Simulation summary

r2SCANh run on NaLi2MgAlS4 (Cc) finished: ΔE_f = -1.49 eV atom⁻¹
r2SCAN+rVV10 run on HgCrO4(010) surface (Cmcm), spin polarization neglected finished: surface energy = 0.49 J m-2
r2SCAN+rVV10 run on BaIn2Te4 (Cccm) finished: ΔE_f = -0.96 eV atom⁻¹
r2SCAN run on Mn2CoAs (I41/amd) finished: largest site-resolved magnetic moment = 3.94 μB, spontaneous magnetization = 0.26 T, modulus of the electron spin polarization P(E_F) = 25 %, FM stabilisation energy against the most favourable competing order = -96 meV per magnetic atom